Computed values

## Fe1 Ru1 Ta1 Tc1 (F-43m)
r2SCAN results
unit cell volume: 233.8 Å³
number of formula units Z: 4

## Cu2 Mo1 O5 (C2/m)
r2SCAN results
unit cell volume: 426.2 Å³
number of formula units Z: 4